{"compound": "junction between In₀.₅Ga₀.₅As₀.₇₅Sb₀.₂₅ and GaSb₀.₅As₀.₅ on a (001) InP substrate", "method": "HSE06+SOC", "conduction band discontinuity ΔEc (positive if higher in GaSb0.5As0.5) [eV]": 0.362, "valence band discontinuity ΔEv (positive if higher in In₀.₅Ga₀.₅As₀.₇₅Sb₀.₂₅) [eV]": -0.054, "theoretical band gap of In₀.₅Ga₀.₅As₀.₇₅Sb₀.₂₅ [eV]": 0.433, "theoretical band gap of GaSb0.5As0.5 [eV]": 0.741}
{"compound": "junction between AlP and AlP₀.₀₆₂₅As₀.₉₃₇₅ on a (001) GaAs substrate", "method": "HSE06+SOC", "conduction band discontinuity ΔEc (positive if higher in AlP0.0625As0.9375) [eV]": 0.424, "valence band discontinuity ΔEv (positive if higher in AlP) [eV]": -0.324, "theoretical band gap of AlP [eV]": 1.886, "theoretical band gap of AlP0.0625As0.9375 [eV]": 1.987}